First-principles data

## rhombohedral AlBN2 [R3m, #160], -1.6% biaxial strain in the (0001) plane
GGA-PBEsol results
elastic stiffness constant C33: 714.0 GPa
elastic stiffness constant C44: 115.2 GPa
strain energy E_s: 7.955 meV atom⁻¹
mean biaxial stress (tension positive): -9.889 GPa
Poisson's ratio from the Hill-averaged bulk and shear moduli: 0.270
speed of sound (longitudinal, polycrystalline): 11.86 km/s

## trigonal ScGaN2 [P3m1, #156], -1.5% biaxial strain in the (0001) plane
GGA-PBEsol results
elastic stiffness constant C33: 230.6 GPa
elastic stiffness constant C44: 44.89 GPa
strain energy E_s: 4.493 meV atom⁻¹
mean biaxial stress (tension positive): -3.803 GPa
Poisson's ratio from the Hill-averaged bulk and shear moduli: 0.347
speed of sound (longitudinal, polycrystalline): 7.229 km/s